Calculations on SrPd in Cmcm, No. 63 with DFT-r2SCAN yield a density of 5.94 g/cm³, an energy above competing phases of -13 meV/atom, a cohesive energy of 3.55 eV/atom and a states at Fermi level of 0.24 per eV per atom.